First-principles data

r²SCAN gives a (0 1 0) slab of yttrium copper oxide Y₂Cu₂O₅ in Pnma (Y-terminated, with 2 O beneath, from the bulk band edges) a surface ionization potential (IP) of 3.50 eV.

r²SCAN+D3(BJ)-ATM gives a (1 0 0) slab of MgB₂S₄ in I4/m (thickness t = 13.5 Å) a surface ionization potential (IP) of 6.38 eV.

r²SCAN+rVV10 predicts that a (101̄1) slab of thallium antimony telluride in R3̄m (terminated by a half layer of Tl, with Te beneath, from the bulk band edges) has a surface ionization potential (IP) of 4.29 eV.

HSE06 gives a (1 0 0) slab of orthorhombic strontium hydride (H-terminated, with H and Sr beneath, from the bulk band edges) a surface ionization potential (IP) of 5.82 eV.

GGA-PBEsol predicts that a neutral iodine-site vacancy (VI) in a sheet of yttrium indium iodide YInI₆ (32 atoms/cell) has an ionization potential (IP) of 4.99 eV.

HSE06 gives a (2 0 1̄) slab of matsubaraite (Ti₅Sr₄Si₄O₂₂) in C2/m (terminated by a half layer of O, with Sr and O beneath, from the bulk band edges) a surface ionization potential (IP) of 6.32 eV.

HSE06 predicts that a (0 1 0) slab of potassium cadmium oxide K₂CdO₂ in Pbcn (thickness t = 6.1 Å) (remark: doubtful: the cells may differ in a second way, such as a distortion that only some of them made, so their differences needn't come from the stated change) has a surface ionization potential (IP) of 3.24 eV.

r²SCAN+rVV10 gives the (11-20) surface of CsYMnBr6 in P312 (3.5 Å film) a surface ionization potential (IP) of 6.05 eV.

r²SCAN gives a (0 0 1) slab of GaSbTe in Pnma a surface ionization potential (IP) of 5.15 eV.

r²SCAN predicts that the (11-1) surface of ZnWO4 in P21/c (ending in 2 O over O, from the bulk band edges) has a surface ionization potential (IP) of 6.88 eV.

r²SCAN+U predicts that the (010) surface of ZnVO3 in Cmcm (ending in O over ZnV, from the bulk band edges) has a surface ionization potential (IP) of 6.78 eV.

r²SCAN predicts that a (2 1 1) slab of chromium nitride in Immm (N-terminated, with Cr beneath, from the bulk band edges) has a surface ionization potential (IP) of 4.86 eV.

HSE06 gives the (011) surface of Ba(N3)Cl in P21/m (ending in 3 N over Cl, from the bulk band edges) a surface ionization potential (IP) of 7.28 eV.

HSE06 predicts that a (1 0 1) slab of lanthanum hafnium oxide La₂HfO₅ in Pnma (terminated by a half layer of O, with Hf beneath, from the bulk band edges) has a surface ionization potential (IP) of 6.56 eV.

r²SCAN gives a (1 0 0) slab of tellurium dioxide in Fdd2 a surface ionization potential (IP) of 5.66 eV.

HSE06 predicts that a (0 1 0) slab of lanthanum iron sulfide La₂Fe₂S₅ in Cmc2₁ (FeS₂-terminated, with S beneath, from the bulk band edges) has a surface ionization potential (IP) of 5.82 eV.

r²SCAN+U+rVV10 gives a (011̄2) slab of titanium dibromide in P3̄m1 (Br-terminated, with Ti beneath, from the bulk band edges) a surface ionization potential (IP) of 4.98 eV.

HSE06 predicts that a (2 1 0) slab of lithium tetrafluoroantimonate in P2₁3 (F-terminated, with Sb beneath, from the bulk band edges) has a surface ionization potential (IP) of 7.75 eV.

r²SCAN gives a (1 1 3) slab of ZnCu₂SiSe₂S₂ in Fmm2 (Se-terminated, with Si beneath, from the bulk band edges) a surface ionization potential (IP) of 5.14 eV.

r²SCAN predicts that a (0 1 0) slab of lanthanum scandium aluminum sulfide La₂ScAlS₆ in P2₁/c (S-terminated, with S and La beneath, from the bulk band edges) has a surface ionization potential (IP) of 6.30 eV.

r²SCAN+rVV10 predicts that a (0001) slab of potassium zinc arsenide KZnAs in P6₃/mmc has a surface ionization potential (IP) of 1.05 eV.

r²SCAN gives the (112) surface of MnO in I-4m2 a surface ionization potential (IP) of 4.16 eV.

r²SCAN gives a (1 0 0) slab of RuSbAs in Pmn2₁ (RuSbAs-terminated, with RuSbAs beneath, from the bulk band edges) a surface ionization potential (IP) of 4.48 eV.

r²SCAN gives the (22-1) surface of MgWO4 in P2/c (ending in 0.5 O (out of MgWO4) over MgWO3.5 (out of MgWO4) and MgWO4, from the bulk band edges) a surface ionization potential (IP) of 8.42 eV.

HSE06 predicts that a (1 1 0) slab of rhodium vanadate in Cmcm (V-terminated, with O beneath, from the bulk band edges) has a surface ionization potential (IP) of 9.16 eV.

HSE06 predicts that a (0 0 1) slab of IrCs₂OCl₅ in Cmcm (thickness t = 12.9 Å) has a surface ionization potential (IP) of 7.22 eV.

HSE06 predicts that the (110) surface of AgCrSnS4 in Imma (ending in half a plane of Ag over S, from the bulk band edges) has a surface ionization potential (IP) of 6.22 eV.

HSE06 gives a (1 1 1) slab of antifluorite magnesium silicide (Mg-terminated, with Si beneath, from the bulk band edges) a surface ionization potential (IP) of 3.35 eV.

r²SCAN predicts that a (1 1 0) slab of magnesium oxide in F4̄3m has a surface ionization potential (IP) of 5.75 eV. When MgO (Fm-3m) is measured, the surface ionisation energy is 6.7 eV (MIES).

r²SCAN+rVV10 predicts that the (100) surface of CaSb2O4 in C2/m (ending in Sb over SbO2, from the bulk band edges) has a surface ionization potential (IP) of 5.22 eV.

HSE06 predicts that a (1 0 0) slab of lanthanum copper manganese selenide LaCuMnSe₃ in P2₁/m (Se-terminated, with Mn, Se and La beneath, from the bulk band edges) has a surface ionization potential (IP) of 6.04 eV.

r²SCAN gives a (1 0 1̄) slab of copper tin fluoride CuSnF₆ in P1̄ (terminated by a half layer of F, with 2 F, CuSn, 2 F and 2 F beneath, from the bulk band edges) a surface ionization potential (IP) of 8.01 eV.